Within r2SCAN meta-GGA, Ba3BN3 (space group P4/mmm) is found to have a hole effective mass mh* in the (001) plane of 0.57 m₀ and a hole effective mass along the c axis of 14 m₀. Within r2SCAN+rVV10, C8H6N4O2 (space group P21/c) is found to have a me* at 2° from a of 3.8 m₀, an electron mass parallel to the b-axis of 10 m₀ and an effective mass of electrons at an angle of 2° to the normal of the ab plane of 17 m₀. Within r2SCAN meta-GGA, Zr3Rh2Ir (space group Cmmm) is found to have a ρλ along the worst axis of 9.35 ×10⁻¹⁶ Ω m². Zr2N2Te (space group P6_3/mmc) (+1% biaxial strain in the (0001) plane) was studied in PET-MAD-S 1.6 (machine-learned potential), where its minimum optical phonon frequency ω_min at the Γ point (imaginary modes negative) equals 62.80 cm-1. CdTl2SnPo4 (space group I-42m) was studied in r2SCAN+rVV10, where its ΔHf equals -0.25 eV atom⁻¹. Within r2SCAN meta-GGA, La5Mg4Cu4 (space group I4/m) is found to have a C11 of 58.2 GPa, a C12 of 44.3 GPa, a C13 of 36.1 GPa, a C33 of 67.8 GPa, a C44 of 20.7 GPa and a C66 of 9.8 GPa. Within HSE06 with spin–orbit coupling, In0.625Al0.375As0.5P0.5/InGaP (75% In) on a (001) InP substrate is found to have an electron barrier from In0.625Al0.375As0.5P0.5 into In0.75Ga0.25P of -0.228 eV, a hole barrier from In0.625Al0.375As0.5P0.5 into In0.75Ga0.25P of -0.016 eV, a computed Eg(In0.625Al0.375As0.5P0.5) of 1.581 eV and a computed Eg(In0.75Ga0.25P) of 1.337 eV. Within r2SCAN with HSE06 band edges, an yttrium interstitial in YWN3 (space group C2/c) (in the growth that favours it most) (remark: further charges may be stable) is found to have a formation energy (charge +3, Fermi level at VBM) of -4.25 eV, a formation energy (charge +2, Fermi level at VBM) of -1.96 eV and a formation energy (charge +1, Fermi level at VBM) of 0.39 eV. La2IrPd3Ge4 (space group P4mm) was studied in r2SCAN meta-GGA, where its C11 equals 187 GPa, its C12 equals 73.0 GPa, its C13 equals 114 GPa, its C33 equals 167 GPa, its C44 equals 49.0 GPa and its C66 equals 22.3 GPa. A chromium-for-tin substitution in kesterite Cu2ZnSnSe4 (20% Cr) was studied in r2SCAN meta-GGA, where its cell spin magnetic moment equals 2 μB and its maximum local spin moment equals 2.894 μB. Within MACE-MPA-0 (machine-learned potential), BaPt3Ag2 (space group P6/mmm) is found to have a ΔHf of -0.38 eV atom⁻¹. Within HSE06 with spin–orbit coupling, holes in In4GeSb2Te (space group I-42m) is found to have a (PF/τ)_max (600 K, abs(S) ≥ 100 μV/K) of 14 ×10¹⁰ W/(m K² s) and a (PF/τ)_max (900 K, abs(S) ≥ 100 μV/K) of 31 ×10¹⁰ W/(m K² s). Ag2SnSe2S (space group Cmc21) was studied in r2SCAN with spin–orbit coupling (remark: The undoped crystal's own electrons and holes change the coefficient by 10 μV/K or more up to 10¹⁸ per cm³ at 300 K, up to 10¹⁹ at 600 K and up to 10²⁰ at 900 K, and the second set's often at heavier doping and lower temperature too. Those values, of which some even have their sign reversed, hang on the gap, and on giving electrons and holes the same relaxation time. r2SCAN usually makes a gap too narrow. HSE06 gives these bands a gap of 0.80 eV), where its intrinsic electrical conductivity divided by the relaxation time at 300 K equals 0.017 ×10¹⁸ per Ω m s, its intrinsic electrical conductivity divided by the relaxation time at 600 K equals 0.42 ×10¹⁸ per Ω m s and its intrinsic electrical conductivity divided by the relaxation time at 900 K equals 1.4 ×10¹⁸ per Ω m s. Within r2SCAN meta-GGA, Ca2ScRh4Sb3 (space group P-4m2) is found to have a number of electrons in occupied 5p states per Sb atom of 3.7 and an antimony 5p band centre (filled states only, Fermi level at zero) of -3.82 eV. FrAm(SeO4)2 (space group P-1) was studied in r2SCAN meta-GGA, where its E_hull equals 0.0 meV per atom, its crystallographic density Dx equals 5.12 g/cm3 and its ΔEf with SOC equals -1.542 eV atom⁻¹. Within r2SCAN meta-GGA, HoCuAs2 (space group P4/nmm) is found to have an unscreened plasma energy of the conduction electrons of 5.38 eV, a lowest principal unscreened plasma frequency of 1.27 eV, a position of the lowest plasmon resonance of 17.31 eV, a solar absorptance αs (opaque) of 46 %, a visible light transmittance of a 10 nm film of 37 % and a width of the energy range where the principal components of Re ε differ in sign of 0.96 eV. Pt2NiIn (space group P4/mmm) was studied in r2SCAN meta-GGA, where its C11 equals 272 GPa, its C12 equals 158 GPa, its C13 equals 165 GPa, its C33 equals 272 GPa, its C44 equals 95.0 GPa and its C66 equals 113 GPa. NASICON-type CdZr4(PO4)6 was studied in r2SCAN meta-GGA, where its VB1–VB2 splitting equals 0.04 eV. Within HSE06 hybrid DFT, a (110) film of ordered W0.4Mo0.6 (about 9 Å thick) is found to have a computed energy band gap of 0.00 eV. Within r2SCAN meta-GGA, Mg2TaPd3 (space group P4/mmm) is found to have a N(E) within ~0.4 eV of EF of 0.434 states/eV per atom. Within r2SCAN+rVV10, HfVSeTe3 (space group Pm) is found to have a computed energy band gap of 0.00 eV. ScAs(100)/ZnO(10-10), fit 2 was studied in r2SCAN+rVV10, where its closest atomic contact across the interface equals 2.09 Å and its interface dipole barrier equals -0.173 eV. Within r2SCAN+rVV10, NaP15 (001) (space group P-1) (terminated by P over 2 P, 2 P, P and P) is found to have a cleavage energy of 22.8 meV Å⁻² and a mean in-plane tensile surface stress of 0.3 N/m. Within r2SCAN meta-GGA, Ho(SeO3)F (space group P2_1/c) (at 600 K) is found to have a Λ_median of heat-carrying phonons of 11 nm, a median group velocity vg of the heat carriers of 2.3 km s⁻¹ and a thermal-conductivity-weighted median phonon lifetime of 3.8 ps. Within r2SCAN meta-GGA, AgAuAl (space group P-6m2) is found to have a width of the energy range where the principal components of Re ε differ in sign of 0.00 eV and an average interband dielectric loss factor ε″ over the 800–2500 nm band of 34. Within r2SCAN+rVV10, BiSnSe3 (space group R3m) is found to have a shear modulus of 13 GPa and an E of 34 GPa. Within HSE06 hybrid DFT, Ag15Nb2V3S20 (space group P-42m) is found to have a computed energy band gap of 1.78 eV. MnRhO4 (space group P2_1/c) was studied in r2SCAN+U, where its spontaneous magnetization equals 0.39 T and its spin polarization at EF equals 99 %. Within r2SCAN meta-GGA, CuAg (space group P-6m2) (on the lattice of PtAg) is found to have a computed energy band gap of 0.00 eV. Within r2SCAN+U, Cs3Mn3V4O16 (space group P-1) is found to have a VBM offset between the two spin channels of 1.49 eV and an opposite-spin conduction band edge above the CBM of 1.23 eV. Within HSE06 hybrid DFT, F on O's site next to a vacancy of O in HfO2 (space group Pca21) (remark: shallow levels aren't counted) is found to have a highest charge state in which the defect is stable of 3 e and a lower limit of the stable charge-state range of -3 e. Within r2SCAN+rVV10, Nb2Se(100)/LaInO3(001), fit 2 (remark: this method failed a lab check: work of separation) is found to have an ideal work of separation (W_sep) of 1.85 J m-2.